{"formula": "tetragonal KBiTi2O6", "sg": "P4mm, tetragonal", "xc": "HSE06 hybrid DFT", "remark": "doubtful: it relaxed to a cell whose proportions differ from the given one's by over 8%", "volume of the unit cell [Å³]": 134.7, "number of atoms in the cell": 10, "volume per atom [Å³]": 13.47}
{"formula": "K2LiWSb3O12", "sg": "P312", "xc": "r2SCAN meta-GGA", "volume of the conventional unit cell (19 atoms) [Å³]": 293.7, "volume per atom [Å³]": 15.46}
{"formula": "PtTi7", "sg": "Fm-3m", "xc": "GFN1-xTB (tight binding)", "conventional cell volume (32 atoms) [Å³]": 565.1}
{"formula": "CaLaPd2Sb", "sg": "Imm2", "xc": "r2SCAN meta-GGA", "cell volume [Å³]": 234.8, "number of atoms in the cell": 10}
{"formula": "Mg2Zn2S3Te", "sg": "R3m", "xc": "DFT (PBEsol)", "volume of the unit cell (hexagonal axes) [Å³]": 553.5, "number of formula units Z": 3}
{"formula": "tetragonal Bi2ZnO4", "sg": "P4/ncc, tetragonal", "xc": "r2SCANh", "conventional cell volume (Z = 4) [Å³]": 436.0, "volume per atom [Å³]": 15.57}
{"formula": "Sc2HfAg", "sg": "P4/mmm", "xc": "MACE-MPA-0 (machine-learned potential)", "conventional cell volume (4 atoms) [Å³]": 86.61}
{"formula": "orthorhombic NiCo2Si6", "sg": "Immm, orthorhombic", "xc": "DFT (PBEsol)", "volume of the conventional unit cell [Å³]": 226.3, "number of atoms in the cell": 18}
{"formula": "wurtzite-stannite Cu2ZnSiSe4", "xc": "HSE06 hybrid DFT", "unit-cell volume [Å³]": 344.5, "number of formula units Z": 2}
{"formula": "orthorhombic Cs2Te3", "sg": "Cmc21, orthorhombic", "xc": "DFT (PBE)", "unit cell volume (Z = 4) [Å³]": 948.0}
{"formula": "tetragonal ErNiSb2", "sg": "P4/nmm, tetragonal", "xc": "r2SCAN meta-GGA", "cell volume [Å³]": 173.8, "number of formula units Z": 2, "volume per atom [Å³]": 21.73}
{"formula": "rhombohedral CdIBr", "sg": "R3m, rhombohedral", "xc": "r2SCAN+D4", "unit cell volume (hexagonal axes, 9 atoms) [Å³]": 297.0, "volume per atom [Å³]": 33.00}